Calculated properties

Calculations on Y2Zn17 [R-3m] with r2SCAN meta-GGA yield an energy of the highest-frequency phonon mode of 34 meV.
With PBEsol + SOC, we obtain for YbPb [P4/mmm] an energy of the highest-frequency phonon mode of 14 meV.
With r2SCAN meta-GGA, we obtain for cubic ordered W0.875Mo0.125 [Im-3m] an energy of the highest-frequency phonon mode of 31 meV.
With r2SCAN meta-GGA, we obtain for PdAg7 [Fm-3m] an energy of the highest-frequency phonon mode of 22 meV.
Calculations on trigonal Sc4Sn2CN [P-3m1] with r2SCAN meta-GGA yield an energy of the highest-frequency phonon mode of 75 meV.